Calculated properties

PaSnBr₆ (space group C2/m, No. 12); r²SCAN+rVV10; ΔE to next VB (same spin): 1.31 eV
AlPu₃S₆ (space group Cmc2₁, No. 36); r2SCAN meta-GGA; ΔE to next VB (same spin): 0.00 eV
FeOsO₄ (space group I4₁md, No. 109); r²SCAN+U; ΔE to next VB (same spin): 0.32 eV
Na₄CeY₃S₈ (space group R3̄m, No. 166); r2SCAN meta-GGA; ΔE to next VB (same spin): 2.07 eV; absolute energy difference between the majority- and minority-spin VBMs: 2.05 eV
CoMnCrO₄ (space group Imma, No. 74); r²SCAN+U; ΔE to next VB (same spin): 0.00 eV
CaV(AsO₄)₂ (space group C2/m, No. 12); r²SCAN+U; ΔE to next VB (same spin): 0.40 eV
La2Cu2O5 (space group P42/m); r2SCAN meta-GGA; ΔE to next VB (same spin): 0.18 eV
CuMg₁₄NiO₁₆ (space group Pmmm, No. 47); r²SCAN+U; ΔE to next VB (same spin): 0.30 eV
GaCrTi₃Se₈ (space group R3m, No. 160); r2SCAN meta-GGA; ΔE to next VB (same spin): 0.00 eV
Ba₂TbRuO₆ (space group Fm3̄m, No. 225); r2SCAN meta-GGA; ΔE to next VB (same spin): 0.27 eV
iron tetrapolyvanadate (space group P2₁/c, No. 14); r²SCAN+U; ΔE to next VB (same spin): 0.00 eV
RbK₂MnS₄ (space group I4̄2m, No. 121); r²SCAN+rVV10; ΔE to next VB (same spin): 0.00 eV
HfVAt₆ (space group P3̄1m, No. 162); r²SCAN+rVV10; ΔE to next VB (same spin): 0.00 eV
quadruple perovskite LaCu₃Cr₄O₁₂; r²SCAN+U; ΔE to next VB (same spin): 0.00 eV
La₄FeGa₃O₁₂ (space group P1̄, No. 2); r²SCAN+U; ΔE to next VB (same spin): 0.00 eV
Mn₂Sb₃O₅I₃ (space group P1̄, No. 2); r²SCAN+U+rVV10; ΔE to next VB (same spin): 0.18 eV
Cr₂W₃O₁₂ (space group R3̄, No. 148); r²SCAN+U; ΔE to next VB (same spin): 0.00 eV
Na₃Ga₃VO₈ (space group C2/m, No. 12); r²SCAN+U; ΔE to next VB (same spin): 1.25 eV
LaYTi₂O₆ (space group Pmc2₁, No. 26); r²SCAN+U; ΔE to next VB (same spin): 0.00 eV
TlFeW₂O₈ (space group P3̄m1, No. 164); r²SCAN+U; ΔE to next VB (same spin): 0.00 eV
NiS₂O₆ (space group R3, No. 146); r²SCAN+U+rVV10; ΔE to next VB (same spin): 0.03 eV
SrAg₂ScF₈ (space group P1̄, No. 2); r2SCAN meta-GGA; ΔE to next VB (same spin): 0.31 eV
Li₂FeF₆ (space group P4₂/mnm, No. 136); r²SCAN+U; ΔE to next VB (same spin): 0.00 eV
La₃GaCrS₇ (space group P6₃, No. 173); r2SCAN meta-GGA; ΔE to next VB (same spin): 0.00 eV
MnInO3 (space group P21/m); r²SCAN+U; ΔE to next VB (same spin): 0.00 eV
V(PO₄)Cl (space group C2/c, No. 15); r²SCAN+U; ΔE to next VB (same spin): 0.00 eV
Li₃CuB₃O₇ (space group P1̄, No. 2); r2SCAN meta-GGA; ΔE to next VB (same spin): 0.00 eV
Cs₂LaPuO₆ (space group Fm3̄m, No. 225); r2SCAN meta-GGA; ΔE to next VB (same spin): 0.00 eV
FrCmTe₄ (space group P4/nbm, No. 125); r²SCAN+rVV10; ΔE to next VB (same spin): 0.57 eV
KTl2VCl5 (space group Immm); r²SCAN+U+rVV10; ΔE to next VB (same spin): 0.00 eV
Cs₂PbMnF₆ (space group Fm3̄m, No. 225); r²SCAN+U; ΔE to next VB (same spin): 0.13 eV
CaCu3Ga2Ta2O12 (space group Pn-3); r2SCAN meta-GGA; ΔE to next VB (same spin): 0.00 eV